[r²SCAN] La2Ir3PtGe4 in #115: real part of the relative permittivity at 633 nm = -2.4, ε2 at 633 nm = 12
[r²SCAN+rVV10 with HSE06 band edges] ScAuSn(100)/Ca4Bi2O(001) heterostructure: valence band offset ΔEv (positive if lower in Ca4Bi2O) = 0.854 eV, conduction band offset ΔEc (positive if lower in Ca4Bi2O) = 0.0865 eV
[WC] SrRh6Sn3As in #187: DOS within ~0.4 eV of EF = 0.460 states/eV per atom
[r²SCAN] BaAlPaO5 in #15: shortest Al–O bond length = 1.79 Å, shortest Pa–O bond length = 2.12 Å, shortest Ba–O bond length = 2.57 Å
[r²SCAN+rVV10] Y6InGe2Se3 in #12: abs(CQ) for Ge = 16.2 MHz, highest Ge NQR frequency = 2.69 MHz
[r²SCAN] Ti2CrNi9 in P4/mmm: Vzz at the Ti nucleus = -0.05 ×10²¹ V/m², Ti quadrupolar asymmetry parameter ηQ = 0.00, abs(CQ) for Ti = 0.290 MHz, highest Ti NQR frequency = 0.062 MHz, Vzz at the Cr nucleus = 0.43 ×10²¹ V/m², Cr quadrupolar asymmetry parameter ηQ = 0.00
[r²SCAN+rVV10] Cs2CaPuBr6 in #225: mean atomic volume = 38.3 Å³/atom
[r²SCAN+rVV10] AsS in #60: average partial charge on arsenic by Bader partitioning = 0.61 e, average partial charge on sulfur by Bader partitioning = -0.61 e
[r²SCAN with HSE06 band edges] K contact on InP(100) (remark: this method failed a lab check: a barrier's change between two contacts on one III–V crystal; this method failed a lab check: a barrier's change between two nitrides or other such compounds on Si or Ge): electron injection barrier = 0.552 eV, hole injection barrier = 0.785 eV
[r²SCAN] Sc4Ru3Rh in #139: interband part of Im ε(ω) at a photon energy of 0.5 eV = 34, interband part of Im ε(ω) at a photon energy of 0.75 eV = 17, interband part of Im ε(ω) at a photon energy of 1 eV = 8.4, interband part of Im ε(ω) at a photon energy of 1.25 eV = 5.2, interband part of Im ε(ω) at a photon energy of 1.5 eV = 6.0, interband part of Im ε(ω) at a photon energy of 2 eV = 9.7
[r²SCAN] Zr2VSi in #57: mean atomic volume = 18.1 Å³/atom
[r²SCAN+rVV10] HgCdTe2(001) [zincblende (100)] covered by FeSi(100): d_min (film–substrate) = 2.53 Å